PBE predicts that Ga4P3Bi (P-4m2) has a cell volume of 188.3 Å³ and a number of atoms in the cell of 8.

r2SCAN predicts that tetragonal As1 K1 Li2 S4 (I-42m) has a unit-cell volume (16 atoms) of 358.7 Å³.

r2SCAN predicts that orthorhombic Al1 C1 Sc3 (Cmmm) has a conventional cell volume of 366.9 Å³ and a number of formula units Z of 4.

r2SCAN gives monoclinic Pb5 S1 Se4 (C2/m) a unit-cell volume of 578.1 Å³ and a number of formula units Z of 2.